Computed values

r2SCAN+rVV10 run on alpha-magnesium silver antimonide finished: volume of the conventional unit cell = 1061 Å³, number of atoms in the cell = 48
PBEsol run on BiAlCsH in P3m1 finished: volume of the unit cell (4 atoms) = 117.4 Å³
r2SCAN run on TaHfFeMnBa4O11F in P4_2/mmc finished: unit cell volume = 544.4 Å³, number of atoms in the cell = 40
LAK run on SnPt2Y in Fm-3m finished: unit-cell volume (16 atoms) = 325.5 Å³